Calculated properties

We ran SevenNet-l3i5 (machine-learned potential) on LuAlO<sub>3</sub> in P6<sub>3</sub>/mmc, #194 and found that its conventional cell volume is 114.2 Å³, its number of formula units Z is 2 and its volume per atom is 11.42 Å³.